Q: What does r2SCAN give for Sc6TiSe8 (Fm-3m, no. 225)?
A: The largest sphere-integrated spin magnetisation is 1.34 μB.

Task: estimate the r²SCAN+rVV10 result for Li(O2)4 (P2/m, no. 10).
Answer: largest sphere-integrated spin magnetisation 0.52 μB

Task: estimate the r²SCAN+U result for FeP4O12 (C2/c).
Answer: largest sphere-integrated spin magnetisation 4.09 μB

Task: estimate the r2SCAN result for manganese tetraboride (Pnnm, no. 58).
Answer: largest sphere-integrated spin magnetisation 0.73 μB, avg. spin splitting (VBM − 1 eV to VBM) 0.038 eV, average spin splitting within 1 eV above the conduction band minimum 0.11 eV and E(best non-AM order) − E(best AM order) 4.7 meV per magnetic atom